First-principles data

| crystal | space group | system | method | result |
|---|---|---|---|---|
| calcium indate (CaIn2O4) | Cmcm, #63 | calculated at 600 K | r2SCAN | lattice thermal conductivity 3.4 W m-1 K-1; isotope-pure lattice thermal conductivity (LTC) 3.4 W m-1 K-1; κ_L at 100 nm grain size 2.8 W m-1 K-1; lattice thermal diffusivity 1.1 mm²/s; heat capacity at constant volume (C_v) 3.10 MJ/(m³ K); heat-capacity-weighted relative anharmonic linewidth (% of phonon frequency) 5.6 |
| CmSbO4 | P21/c, #14 | - | r2SCAN shifted to the HSE06 gap | real part of the refractive index at 589 nm with the electric field 13° off the a axis 2.03; n(589 nm) at 23° from c 2.07; index of refraction along b at a wavelength of 589 nm 2.08 |
| CdRaF4 | Cmc21, #36 | - | r2SCAN shifted to the HSE06 gap | refractive index extrapolated to infinite wavelength 1.54; electronic dielectric constant 2.38; n(589 nm) 1.55; double refraction at long wavelengths 0.009; birefringence at 589 nm 0.009; reciprocal dispersive power 77 |
| Ca3PN(100)/SnO2(100) stack, lattice match 3 | - | - | r2SCAN+rVV10 | work of separation 1.76 J/m²; shortest interatomic distance across the interface 2.02 Å |
| Ga2PdIrCa | P4/nmm, #129 | - | r2SCAN | atomic volume 18.4 A^3/atom |
| Ta10MgBa4O30 | Imm2, #44 | - | HSE06 | calculated VBM–CBM gap 4.08 eV |
| Sn2Mn6CN | P4/mmm, #123 | - | r2SCAN | Re(ε) at 633 nm -0.70; imaginary part of the relative permittivity at 633 nm 17 |
| Ru2Ta2Zr | Cmcm, #63 | - | r2SCAN | N_4d(E_F) of Zr in states/(eV·Zr atom) 0.35; N_5d(E_F) of Ta in states/(eV·Ta atom) 0.60; N_4d(E_F) of Ru in states/(eV·Ru atom) 0.56 |